With r2SCAN, we obtain for Nb2CH2 (Fdd2, no. 43) a total spin moment of 0.00 μB/formula unit.
With r2SCAN+rVV10, we obtain for LiAg2CaBr6 (P-1, no. 2) a magnetic moment of 0.00 μB/formula unit.
With r2SCAN+U, we obtain for Na3Sc3MoO8 (C2/m, no. 12) a magnetic moment per formula unit of 0.00 μB.
With rev-vdW-DF2, we obtain for rhombohedral YOCl a magnetic moment of 0.00 μB per formula unit.